{"compound": "K4SrSi3O9", "space_group": "No. 40", "method": "r²SCAN", "total spin moment per formula unit [μB]": 0.00}
{"compound": "Cr2TiTaN4", "space_group": "Cm", "method": "mBEEF", "total spin moment per formula unit [μB]": 0.01}
{"compound": "RbHg2MnCl8", "space_group": "No. 2", "method": "r²SCAN+U+rVV10", "total spin moment per formula unit [μB]": 0.00}
{"compound": "Cu8Ge", "space_group": "No. 63", "method": "r²SCAN+rVV10", "total spin moment per formula unit [μB]": 0.00}
{"compound": "MnFe2CoPd8", "space_group": "No. 25", "method": "GGA-PBE", "remark": "another spin order may be lower", "total spin moment per formula unit [μB]": 14.75}
{"compound": "SrPt(BO3)2", "space_group": "No. 148", "method": "r²SCAN", "total spin moment per formula unit [μB]": 0.00}
{"compound": "Sr2BeO3", "space_group": "C2/c", "method": "r²SCAN", "total spin moment per formula unit [μB]": 0.00}
{"compound": "CoPtB", "space_group": "No. 69", "method": "GGA-PBE", "remark": "another spin order may be lower", "total spin moment per formula unit [μB]": 1.10}
{"compound": "BaMn2Pb2", "space_group": "No. 69", "method": "GGA-PBEsol", "remark": "another spin order may be lower", "total spin moment per formula unit [μB]": 7.65}
{"compound": "BaY2O4", "space_group": "Fd-3m", "method": "r²SCAN", "total spin moment per formula unit [μB]": 0.00}
{"compound": "CuGa2VN4", "space_group": "No. 121", "method": "r²SCAN", "total spin moment per formula unit [μB]": 0.00}
{"compound": "Mo3BN5", "space_group": "No. 1", "method": "r²SCAN", "total spin moment per formula unit [μB]": 0.13}